DFT results

Ti3Fe2Be (P4/mmm, #123); r2SCAN meta-GGA; unscreened Drude plasma energy 2.09 eV; lowest plasmon energy ħω_pl 16.64 eV; solar-weighted absorptance of an optically thick sample 43 %; T_lum (film thickness 10 nm) 13 %; width of the hyperbolic frequency range 0.00 eV; average interband ε₂ between 800 and 2500 nm 29
VI2Br (C2/m); r2SCAN+rVV10; bulk modulus K 16 GPa
L12 CrPt3 (Pm-3m); GGA-PBEsol; electronic DOS in a window of about ±0.4 eV centered on the Fermi energy 1.084 states/eV per atom; spin polarization near the Fermi level 59.53 %; maximum atom-resolved spin moment 2.686 Bohr magnetons [observed: ordered moment = 2.22 μB (for Cr, 300 K, ordered alloy)]
DyNiSb (F-43m, #216); r2SCAN meta-GGA (remark: without LO-TO splitting); highest-frequency Γ mode without LO–TO splitting 174 1/cm
C10H16O5 (P1, #1); r2SCAN+rVV10 shifted to the HSE06 gap; E_onset (direct absorption, α = 1/μm) 7.34 eV; theoretical energy difference ΔE (absorption onset minus band gap) 0.28 eV; E_onset (direct absorption, α = 10/μm) 8.24 eV; 589 nm absorption coefficient due to k-conserving transitions 0.00 per μm; ideal solar cell efficiency for a 0.5 μm thick absorber with direct absorption only 0.0 %
Mg4Hg3S6Se (R3m, #160); PET-OMat-S (machine-learned potential); lowest zone-centre optic mode frequency (negative when imaginary) 18.39 1/cm
Cd2SnSiAs4 (I-4, #82); r2SCAN with spin–orbit coupling (remark: The undoped crystal's own electrons and holes change the coefficient by 10 μV/K or more up to 10¹⁸ per cm³ at 600 K and up to 10¹⁹ at 900 K, and the second set's often at heavier doping and lower temperature too. Those values hang on the gap, and on giving electrons and holes the same relaxation time. r2SCAN usually makes a gap too narrow. HSE06 gives these bands a gap of 0.89 eV); undoped Seebeck coefficient α at 300 K (scattering rate ∝ DOS) -873 μV/K; undoped Seebeck coefficient α at 600 K (scattering rate ∝ DOS) -413 μV/K; undoped Seebeck coefficient α at 900 K (scattering rate ∝ DOS) -257 μV/K
BaNb8O14 (Pbam), at 600 K; r2SCAN meta-GGA; median heat-carrier MFP 29 nm; v_median of heat-carrying phonons 3.6 km s⁻¹; median τ_ph (heat carriers) 7.7 ps
Hf3In2Ga (Pmm2); r2SCAN meta-GGA; magnetization M 0.0 Bohr magnetons per atom
I2Cl (C2, #5); r2SCAN+rVV10; mean Bader charge on iodine atoms 0.20 e; mean Bader charge on chlorine atoms -0.40 e
CoOCl2 (Immm, #71); r2SCAN+U+rVV10; theoretical energy gap 0.0 eV
HfZr2Pt4Ge4 (Immm, #71), on the lattice of HfZr2Ni4Ge4; PET-OMat-S (machine-learned potential); bulk modulus K 317 GPa
Nb2O2(Se2O5)(SeO3)2 (Pc), F on O's site, site 2a at 0.59 0.1 0.33; r2SCAN with HSE06 band edges; zero-phonon line for hole capture in charge state -1 2.42 eV; relaxation energy E_rel (hole capture, initial charge -1) 1.06 eV; average phonon energy ⟨ħω⟩ for hole trapping at a defect of charge -1 62 meV; classical barrier for nonradiative hole capture in charge state -1 0.43 eV; vertical emission energy for radiative hole capture by the -1 state 1.36 eV; 300 K emission peak width (FWHM) for capture of a VBM hole by the -1 charge state 0.66 eV
Hf2Co (C2/m); r2SCAN meta-GGA; theoretical energy gap 0.0 eV [observed: Hf2Co (E9_3, Fd-3m): band gap = 0 eV (a metal, no gap)]
WSeS on ZrS2; r2SCAN+rVV10 with HSE06 band edges (remark: this method failed a lab check: barrier for holes); VBO (ZrS2 relative to WSeS) -1.07 eV
Pb3Cl4Br2 (P-3m1, #164); DFT-LDA; isotropic shear modulus μ (Hill approximation) 11.65 GPa; polycrystalline Young's modulus (Hill) 32.55 GPa; C11 67.35 GPa; C12 43.66 GPa; C13 48.14 GPa
La2RuPN (P4/nmm, #129); r2SCAN meta-GGA; G 52.1 GPa; E 133 GPa; Poisson's ratio 0.28; ρ 7.07 g/cm3; bulk modulus under hydrostatic loading 98.0 GPa; universal anisotropy factor A_U 0.70
C8H13N2O5P (Pc, #7); r2SCAN+rVV10; electron effective mass m_n* (density of states) 5.2 mₑ; N_c at 300 K 3e+20 cm⁻³; energy separation to the next conduction band 0.00 eV; hole effective mass m_p* 6.1 mₑ; density of states effective mass of holes 5.0 mₑ; N_V (300 K) 2.8e+20 cm⁻³
BeGeN2 (P3m1, #156); r2SCAN+rVV10; ΔE_f -0.5 eV atom⁻¹
ilmenite-type zinc metagermanate (10-11) (R-3, #148), 16.5 Å film; GGA-PBEsol; surface EA 5.4 eV
Ag6Au5Sb (C2/m, #12); r2SCAN meta-GGA; DOS at E_F with SOC 0.30 per eV per atom
LuNi2B2C (lutetium nickel borocarbide) (I4/mmm, #139); r2SCAN meta-GGA; Tc with μ* = 0.10 23 K; Tc with μ* = 0.16 16 K
SrZnO2 (strontium zinc oxide) (Pnma, #62); r2SCAN shifted to the HSE06 gap; zero-frequency electronic refractive index 1.90; high-frequency dielectric constant 3.60; 589 nm refractive index 1.94; long-wavelength birefringence 0.040; birefringence Δn at 589 nm 0.043; Abbe number 31
Mg3Ga2S6 (R3, #146); r2SCAN meta-GGA; a-axis lattice thermal conductivity at 300 K (r2SCAN, phonon BTE) 6.22 W/(m·K); κ_L along b at 300 K (r2SCAN, phonon BTE) 6.22 W/(m·K); κ_L along c at 300 K (r2SCAN-BTE) 6.15 W/(m·K); mean free path above which phonons carry half of the heat at 300 K (Boltzmann transport, r²SCAN) 85.1 nm; average lattice thermal conductivity κ_L at 300 K without isotope scattering (Boltzmann transport equation, r2SCAN) 6.25 W/(m·K); fractional four-phonon contribution to the inverse lifetime of heat-carrying phonons at 300 K from Boltzmann transport theory at the r2SCAN level 7.6 %
Ca2YAu3 (Cmmm), neutral Au-on-Y antisite, 24-atom cell; HSE06 hybrid DFT; electronic DOS in a window of about ±0.4 eV centered on the Fermi energy 0.509 states/eV per atom
Na4FePtO6 (C2, #5); r2SCAN+U; mean atomic volume 11 Å3/atom
BaTl4 (C2/m, #12); r2SCAN meta-GGA; ħω_p 3.25 eV; Fermi velocity v_F (rms) 5.54 ×10⁵ m/s; figure of merit ρ_0λ 27.6 ×10⁻¹⁶ Ω m²; minimum plasma frequency 2.71 eV; maximum plasma energy ħω_p 3.71 eV; product of bulk resistivity and mean free path (ρ_0λ) along the optimal axis 21.5 ×10⁻¹⁶ Ω m²
SrSnV2O8 (C2/c), holes; r2SCAN with spin–orbit coupling; thermopower S with 1e+18 carriers/cm³ at 300 K 702 μV/K; thermopower S with 1e+19 carriers/cm³ at 300 K 503 μV/K; thermopower S with 1e+20 carriers/cm³ at 300 K 308 μV/K; thermopower S with 1e+21 carriers/cm³ at 300 K 129 μV/K
Zr2RuAl3 (R-3m, #166); r2SCAN meta-GGA; average volume of zirconium atoms by Bader partitioning 16.0 Å³; average volume of ruthenium atoms by Bader partitioning 30.2 Å³; average volume of aluminum atoms by Bader partitioning 13.4 Å³
Sr3Hf3Sb2P4 (P-1); PET-MAD-S 1.6 (machine-learned potential); ΔE_f -1.2 eV atom⁻¹
Cs4Mg3H10 (Cmce, #64), conduction electrons; HSE06 with spin–orbit coupling; (PF/τ)_max (300 K, abs(S) ≥ 100 μV/K) 7.1 ×10¹⁰ W/(m K² s)
Sc2TaC3 (C2/m, #12); r2SCAN meta-GGA; DOS at E_F with SOC 0.40 per eV per atom; cohesion energy calculated with SO coupling 7.08 eV atom⁻¹